Within r²SCAN+rVV10, Cd₃Na₂S₆ in P1, triclinic is found to have a ρ of 3.76 g cm⁻³ and an E_coh of 2.98 eV/atom.

C₂Co₂LaY in Cm, monoclinic was studied in r²SCAN, where its ρ equals 6.12 g cm⁻³, its energy relative to competing phases equals 317 meV/atom and its E_coh equals 5.44 eV/atom.

MgSb₂Se₂Te₂ in R3̄m, rhombohedral was studied in r²SCAN+rVV10, where its ρ equals 5.72 g cm⁻³, its energy relative to competing phases equals 39 meV/atom and its E_coh equals 3.05 eV/atom.

BiO₇RuTa in Pnma, orthorhombic was studied in r²SCAN+rVV10, where its ρ equals 8.22 g cm⁻³, its energy relative to competing phases equals 40 meV/atom and its E_coh equals 5.58 eV/atom.

zinc blende ZnSe in F4̄3m, cubic was studied in r²SCAN, where its ρ equals 5.27 g cm⁻³, its energy relative to competing phases equals -527 meV/atom and its E_coh equals 2.85 eV/atom. Measurements on it find a density of 5.26 g/cm³ (cubic) and a cohesive energy of 2.58 eV per atom (heats of formation).

glassy ZrO₂-La₂O₃-HfO₂-TiO₂ (13.6 mol% HfO₂, 13.6 mol% TiO₂ and 13 mol% La₂O₃, balance ZrO₂) was studied in r²SCAN+rVV10 (remark: a learned potential made the glass), where its mass density equals 5.95 g cm⁻³.

Li₅Mn₂Ni₃O₁₀ in P1̄, triclinic was studied in r²SCAN+U, where its ρ equals 4.66 g cm⁻³ and its energy relative to competing phases equals 17 meV/atom.

Within r²SCAN+U, Ba₄CaO₁₅Ti₅ in P4/mmm, tetragonal is found to have a ρ of 5.67 g cm⁻³ and an energy relative to competing phases of 20 meV/atom.

SeV₂ in P4/nmm, tetragonal was studied in r²SCAN+rVV10, where its ρ equals 6.30 g cm⁻³, its energy relative to competing phases equals 172 meV/atom, its E_coh equals 4.73 eV/atom and its Fermi-level density of states equals 0.51 per eV per atom.

glassy Ge₃₀S₄₈.₆Se₁₁.₄Si₁₀ was studied in a learned potential, where its mass density equals 3.041 g cm⁻³, its number density n equals 37.235 atoms/nm³ and its average number of nearest neighbors per atom equals 2.750.

Li₂S₃Sn₂ in C2/c, monoclinic was studied in r²SCAN+rVV10, where its ρ equals 3.84 g cm⁻³, its energy relative to competing phases equals 44 meV/atom and its E_coh equals 3.67 eV/atom.

glassy Hf₀.₅₅Zr₀.₂₉Si₀.₁₆O₂ was studied in r²SCAN+rVV10 (remark: a learned potential made the glass), where its mass density equals 7.181 g cm⁻³, its E equals 136.025 GPa, its mean cation coordination number equals 6.045, its mean bond length equals 2.064 angstrom and its formation energy per atom (E_form) equals -3.571 eV/atom.

Within r²SCAN+rVV10, amorphous Hf60Al16Zr16Si8 oxide (remark: a learned potential made the glass) is found to have a mass density of 7.52 g cm⁻³.

Within r²SCAN+rVV10, As₅GaSn₃ in R3m, rhombohedral is found to have a ρ of 5.73 g cm⁻³, an energy relative to competing phases of 43 meV/atom, an E_coh of 3.31 eV/atom and a Fermi-level density of states of 0.11 per eV per atom.

Hg₅MgTe₆ in R32, rhombohedral was studied in r²SCAN, where its ρ equals 6.931 g cm⁻³, its ⟨dNN⟩ equals 2.791 angstrom, its lattice parameter a equals 8.309 angstrom, its lattice constant c equals 21.55 angstrom and its avg. 1NN shell distance (Te site) equals 2.856 angstrom.

Within r²SCAN, InMgNi in F4̄3m, cubic is found to have a ρ of 5.78 g cm⁻³, an energy relative to competing phases of 116 meV/atom, an E_coh of 3.02 eV/atom and a Fermi-level density of states of 0.53 per eV per atom.

ZnGa4Sb4Te in R3m was studied in r²SCAN+rVV10, where its ρ equals 5.60 g cm⁻³, its energy relative to competing phases equals 13 meV/atom and its E_coh equals 3.01 eV/atom.

amorphous Si62Sr38 oxynitride with 37% N was studied in r²SCAN+rVV10 (remark: a learned potential made the glass), where its mass density equals 3.578 g cm⁻³, its E equals 92.799 GPa, its mean cation coordination number equals 5.092, its mean bond length equals 2.176 angstrom and its formation energy per atom (E_form) equals -2.432 eV/atom.

Within r²SCAN, silver aluminium oxide in R3m, rhombohedral is found to have a ρ of 6.46 g cm⁻³.

Within r²SCAN+rVV10, glassy Y₂O₃/SrO-doped SiO₂ (13.6 mol% Y₂O₃ and 9.1 mol% SrO) (remark: a learned potential made the glass) is found to have a mass density of 3.246 g cm⁻³, an E of 73.087 GPa, a mean cation coordination number of 4.739, a mean bond length of 1.946 angstrom and a formation energy per atom (E_form) of -3.217 eV/atom.

Sr3Zn2P4 in C2/m was studied in r²SCAN, where its ρ equals 4.170 g cm⁻³, its ⟨dNN⟩ equals 2.629 angstrom, its lattice parameter a equals 15.79 angstrom, its unit cell dimension b equals 4.197 angstrom, its lattice constant c equals 6.751 angstrom and its angle between the a and c axes of the conventional cell equals 112.9 degrees.

barium yttrium oxide in Fd3̄m, cubic was studied in r²SCAN, where its ρ equals 5.103 g cm⁻³, its ⟨dNN⟩ equals 2.332 angstrom, its lattice parameter a equals 9.956 angstrom and its ⟨d⟩ from the Y site to its 4 NNs equals 2.302 angstrom.

CCrV₃ in C2/m, monoclinic was studied in OFR2, where its ρ equals 6.32 g cm⁻³ and its Fermi-level density of states equals 0.47 per eV per atom.

Within r²SCAN, Cu₄Nb in I4̄, tetragonal is found to have a ρ of 8.96 g cm⁻³, an energy relative to competing phases of 103 meV/atom, an E_coh of 4.31 eV/atom and a Fermi-level density of states of 0.71 per eV per atom.